Calculated properties

ZnHfN2 (P3m1)
functional: r²SCAN
spontaneous polarisation: 61.8 μC/cm²
upper-bound estimate of the polarization reversal barrier E_b: 87.4 meV per atom
upper bound on the polar well depth: 87.4 meV per atom
upper limit of the intrinsic coercive field: 31.2 MV/cm
energy difference ΔE (non-polar reference minus polar structure): 87.4 meV per atom

O12Pb4TiZr3 (Cm)
functional: r²SCAN
spontaneous polarisation: 81.0 μC/cm²
upper-bound estimate of the polarization reversal barrier E_b: 39.2 meV per atom
upper bound on the polar well depth: 39.2 meV per atom
upper limit of the intrinsic coercive field: 9.3 MV/cm
energy difference ΔE (non-polar reference minus polar structure): 39.2 meV per atom

NbO2F (Cc)
functional: r²SCAN
spontaneous polarisation: 30.7 μC/cm²
upper-bound estimate of the polarization reversal barrier E_b: 3.7 meV per atom
upper bound on the polar well depth: 3.7 meV per atom
upper limit of the intrinsic coercive field: 2.0 MV/cm
energy difference ΔE (non-polar reference minus polar structure): 3.7 meV per atom

Cr2MnO6Sn (R3)
functional: r2SCAN+U
spontaneous polarisation: 84.6 μC/cm²
upper-bound estimate of the polarization reversal barrier E_b: 130 meV per atom
upper bound on the polar well depth: 130 meV per atom
upper limit of the intrinsic coercive field: 36.4 MV/cm
energy difference ΔE (non-polar reference minus polar structure): 130 meV per atom

Ca3O7Ti2 (Imm2)
functional: r²SCAN
spontaneous polarisation: 33.3 μC/cm²
upper-bound estimate of the polarization reversal barrier E_b: 1.4 meV per atom
upper bound on the polar well depth: 1.4 meV per atom
upper limit of the intrinsic coercive field: 0.9 MV/cm
energy difference ΔE (non-polar reference minus polar structure): 1.4 meV per atom
experiment: Ca3O7Ti2 (Ruddlesden-Popper, Cmc21): spontaneous polarisation = 8 μC/cm²

CaF10Fe2 (Pc)
functional: r2SCAN+U
spontaneous polarisation: 2.4 μC/cm²
upper-bound estimate of the polarization reversal barrier E_b: 28.4 meV per atom

LiNdTi2O6 (Pmc21)
functional: r²SCAN
remark: 4f levels left out
spontaneous polarisation: 68.1 μC/cm²
upper-bound estimate of the polarization reversal barrier E_b: 34.6 meV per atom
upper bound on the polar well depth: 34.6 meV per atom
upper limit of the intrinsic coercive field: 11.2 MV/cm
energy difference ΔE (non-polar reference minus polar structure): 34.6 meV per atom

MnNa6Te4 (P6_3mc)
functional: r2SCAN+rVV10
spontaneous polarisation: 2.9 μC/cm²
upper-bound estimate of the polarization reversal barrier E_b: 37.3 meV per atom
upper bound on the polar well depth: 37.3 meV per atom
energy difference ΔE (non-polar reference minus polar structure): 37.3 meV per atom